r2SCAN meta-GGA gives scandium nickel iridium silicide (Sc2Ni3IrSi4) in P-4m2 (remark: metallic, and in good metals electrons carry most of the heat) a bulk over shear modulus of 2.24, a longitudinal sound speed of 6.41 km/s, a transverse sound speed of 3.39 km/s, a mean sound speed of 3.79 km/s, a Debye temperature of 468 K and a minimum lattice thermal conductivity of 1.3 W/(m K).